SrGa2H2 in P-3m1
functional: DFT-PBEsol
lowest optical phonon at the zone centre (negative if imaginary): 113.3 cm⁻¹
mean linear thermal expansion coefficient at 300 K: 18.08 10⁻⁶/K
mean Grüneisen parameter at 300 K: 1.364
heat capacity at constant pressure at 300 K: 87.25 J/(mol K)
entropy at 298.15 K: 119.10 J/(mol K)